| compound | space group | theory | remark | result |
|---|---|---|---|---|
| GdAgSi | P-62m | r2SCAN meta-GGA | - | hull distance 0.0 meV/atom; crystal binding energy relative to isolated atoms 4.44 eV/atom; electronic density of states at the Fermi level N(EF) 0.10 per eV per atom; unrenormalised electronic heat capacity coefficient 0.72 mJ/(mol K²); ρ 7.95 g/cm3 |
| amorphous Si0.73Mg0.27O0.342N0.925 | - | r2SCAN+rVV10 | a learned potential made the glass | vibrational entropy at 300 K 1.44 k_B per atom; phonon zero-point energy 102 meV/atom |
| Bi12VO20 | I23 | r2SCAN+U | - | hull distance 15 meV/atom; electronic density of states at the Fermi level N(EF) 0.22 per eV per atom; unrenormalised electronic heat capacity coefficient 17.2 mJ/(mol K²); ρ 8.86 g/cm3; SOC-corrected formation energy -1.334 eV/atom |
| MgPtCuGa | F-43m | r2SCAN meta-GGA | - | hull distance 90 meV/atom; crystal binding energy relative to isolated atoms 4.03 eV/atom; electronic density of states at the Fermi level N(EF) 0.28 per eV per atom; unrenormalised electronic heat capacity coefficient 2.68 mJ/(mol K²); ρ 10.12 g/cm3; SOC-corrected formation energy -0.479 eV/atom |